Computed values

Li6Mn2ON2S (Pc) by DFT (r2SCAN) -> maximum magnetic moment on an individual atom 3.16 μ_B, μ_0M_s 0.00 T, energy of the lowest non-ferromagnetic order relative to the ferromagnetic state -359 meV per magnetic atom
IrY₂Ge (P2₁/m) by the RPA on formation and cohesion (on r²SCAN's orbitals) -> ACFDT-RPA formation energy -0.91 eV/atom, E_coh (RPA) 5.83 eV/atom
TaFeO₄ (Pbcn) by r²SCAN+U shifted to the HSE06 gap -> lowest photon energy with direct absorption coefficient α_dir ≥ 1 μm⁻¹ 3.67 eV, calculated offset of the absorption onset above the band gap 0.20 eV, lowest photon energy with direct absorption coefficient α_dir ≥ 10 μm⁻¹ 3.90 eV, direct optical absorption coefficient α at λ = 589 nm 0.00 per μm, limiting efficiency of a 0.5-micrometre-thick solar cell based on the direct absorption spectrum 0.6 %
Zr₂S (P3̄m1), Te_S defect, 1-in-9 replacement by DFT (PBEsol) -> DOS within ~0.4 eV of E_F 0.581 states/eV per atom